[r2SCAN+rVV10] Pm-3m LaZn (111)/R-3c Al₂O₃ (01-12) junction: shortest distance across = 2.27 Å, interface dipole = 0.11 eV
[dielectric-dependent PBE0] amorphous HfO2 on 4H-SiC (remark: a learned potential made the glass): calculated insulator gap = 6.236 eV
[r2SCAN+rVV10 shifted to the HSE06 gap] Cd1 Cl2 I2 Tl2 (#139): onset of direct absorption at 1 per μm = 3.60 eV, calculated onset above band gap = 0.66 eV, onset of direct absorption at 10 per μm = 4.32 eV, direct absorption at 589 nm = 0.00 per μm, efficiency of an ideal solar cell 0.5 μm thick by direct absorption = 0.9 %
[r2SCAN] Zr2AgAl (P4/mmm), +1% uniaxial strain along [110] (remark: doubtful: the average over energy may be far from the value at the Fermi level itself, and can even change the other way): density of states within about 0.2 eV of the Fermi level = 0.801 states/eV per atom
[r2SCAN+U] Nb1 Ni1 O6 Sr2 (#87): energy of formation = -2.72 eV per atom
[HSE06 + spin-orbit coupling] alpha-GaPO4 (P3121), electrons: Seebeck coefficient at 300 K (doping 1e+18 per cm³) = -403 μV/K, Seebeck coefficient at 300 K (doping 1e+19 per cm³) = -213 μV/K, Seebeck coefficient at 300 K (doping 1e+20 per cm³) = -69 μV/K
[r2SCAN] Al5 Fe4 Ni1 (#47): bulk modulus = 118 GPa
[r2SCAN] CdZn3Se2Te2 (R3m), +2.25% uniaxial strain along [11-20], other dimensions held: energy relative to the unstrained cell = 3.470 meV/atom, uniaxial stress, positive in tension = 1.779 GPa
[r2SCAN] LuAuSn (F-43m): elastic constant (C11) = 149 GPa, elastic constant (C12) = 69.1 GPa, elastic constant (C44) = 57.5 GPa
[r2SCAN] Ge2 Ni6 Sc3 (#229): electrons outside the atoms per formula unit = 0.20
[r2SCAN + spin-orbit coupling] B12 Cl1 H12 Rb3 (#166), free carriers (electrons): Seebeck coefficient at 300 K (doping 1e+18 per cm³) = -390 μV/K, Seebeck coefficient at 300 K (doping 1e+19 per cm³) = -201 μV/K, Seebeck coefficient at 300 K (doping 1e+20 per cm³) = -62 μV/K
[r2SCAN] CaLaPd5Ga2 (P4/mmm): energy of formation = -0.80 eV per atom